Crystal  Symmetry  Method  Result  experiment
LiTiF4  Cmmm  DFT-HSE06  maximum absolute local magnetic moment on Ti (atomic-sphere integration) 0.69 μB  -
Ti3BrCl7  P1  DFT-HSE06  maximum absolute local magnetic moment on Ti (atomic-sphere integration) 1.30 μB  -
Sr3Mn2O7  I4/mmm  DFT-HSE06  maximum absolute local magnetic moment on Mn (atomic-sphere integration) 2.57 μB  -
K2MnF6  Fm-3m  DFT-HSE06  maximum absolute local magnetic moment on Mn (atomic-sphere integration) 2.53 μB  -
CrPaF6  I4/mmm  DFT-HSE06  maximum absolute local magnetic moment on Cr (atomic-sphere integration) 3.15 μB; maximum absolute local magnetic moment on Pa (atomic-sphere integration) 0.81 μB  -
TlYCu2F8  I422  DFT-HSE06  maximum absolute local magnetic moment on Cu (atomic-sphere integration) 0.82 μB  -
cubic LaTiO3  Pm-3m  DFT-HSE06  maximum absolute local magnetic moment on Ti (atomic-sphere integration) 0.60 μB  LaTiO3 (orthorhombic, Pnma): ordered moment 0.46 μB (for Ti)
SrPdBr5  C2/c  DFT-HSE06  maximum absolute local magnetic moment on Pd (atomic-sphere integration) 0.38 μB  -
BaUMoO6  C2/c  DFT-HSE06  maximum absolute local magnetic moment on Mo (atomic-sphere integration) 0.97 μB; maximum absolute local magnetic moment on U (atomic-sphere integration) 0.10 μB  -
KBa4U3O12  Im-3m  DFT-HSE06  maximum absolute local magnetic moment on U (atomic-sphere integration) 0.81 μB  -
Na3CeF8  Pm-3m  DFT-HSE06  maximum absolute local magnetic moment on F (atomic-sphere integration) 0.14 μB  -
Ca8Mn5Ti3O24  P4/mmm  DFT-HSE06  maximum absolute local magnetic moment on Mn (atomic-sphere integration) 2.52 μB  -
Ag3Ru(NH3)6(CN)6·2H2O  P-1  DFT-HSE06  maximum absolute local magnetic moment on Ru (atomic-sphere integration) 0.72 μB  -
CaMn2O(PO4)2  Pnma  DFT-HSE06  maximum absolute local magnetic moment on Mn (atomic-sphere integration) 3.46 μB  -
KMgVF6  Imma  DFT-HSE06  maximum absolute local magnetic moment on V (atomic-sphere integration) 1.53 μB  -
BiMn6O8(PO4)  F-43m  DFT-HSE06  maximum absolute local magnetic moment on Mn (atomic-sphere integration) 3.73 μB  -
FeVSbO6  P42nm  DFT-HSE06  maximum absolute local magnetic moment on Fe (atomic-sphere integration) 4.05 μB; maximum absolute local magnetic moment on V (atomic-sphere integration) 0.81 μB  -
CeHg2In3Cl6  C2/m  DFT-HSE06  maximum absolute local magnetic moment on Ce (atomic-sphere integration) 0.98 μB  -
LiFeV(PO4)2(OH)2  P1  DFT-HSE06  maximum absolute local magnetic moment on Fe (atomic-sphere integration) 4.05 μB; maximum absolute local magnetic moment on V (atomic-sphere integration) 0.80 μB  -
Rb2CaCrCl6  I4/mmm  DFT-HSE06  maximum absolute local magnetic moment on Cr (atomic-sphere integration) 3.45 μB  -
MgVTeO6  P-31c  DFT-HSE06  maximum absolute local magnetic moment on V (atomic-sphere integration) 0.79 μB  -
BaCuF4  Cmc21  DFT-HSE06  maximum absolute local magnetic moment on Cu (atomic-sphere integration) 0.81 μB  -
CrBrCl  Cm  DFT-HSE06  maximum absolute local magnetic moment on Cr (atomic-sphere integration) 3.46 μB  -
Ba3FeTa2O9  C2/m  DFT-HSE06  maximum absolute local magnetic moment on Fe (atomic-sphere integration) 3.52 μB  -
Sr2ScWO6  P-1  DFT-HSE06  maximum absolute local magnetic moment on W (atomic-sphere integration) 0.39 μB  -
Cu3MnO6  Cmmm  DFT-HSE06  maximum absolute local magnetic moment on Mn (atomic-sphere integration) 3.40 μB; maximum absolute local magnetic moment on Cu (atomic-sphere integration) 1.08 μB; maximum absolute local magnetic moment on O (atomic-sphere integration) 0.32 μB  -
SrFeO3  C2/m  DFT-HSE06  maximum absolute local magnetic moment on Fe (atomic-sphere integration) 3.86 μB; maximum absolute local magnetic moment on O (atomic-sphere integration) 0.11 μB  SrFeO3 (Pm-3m): ordered moment 0.3 μB (for O, approximate value, neutron diffraction); SrFeO3 (cubic perovskite, Pm-3m): ordered moment 2.7 μB (for Fe, 77 K, stoichiometric, helical order)
Rb2USb3O12  R-3m  DFT-HSE06  maximum absolute local magnetic moment on O (atomic-sphere integration) 0.12 μB  -
Sr3Fe2ScO9  P-3m1  DFT-HSE06  maximum absolute local magnetic moment on Fe (atomic-sphere integration) 3.19 μB  -
LaCoF5  C2/c  DFT-HSE06  maximum absolute local magnetic moment on Co (atomic-sphere integration) 2.63 μB  -
Na2PbNiO4  P2/m  DFT-HSE06  maximum absolute local magnetic moment on Ni (atomic-sphere integration) 1.72 μB  -
NiCoGaO4  P4122  DFT-HSE06  maximum absolute local magnetic moment on Ni (atomic-sphere integration) 1.70 μB  -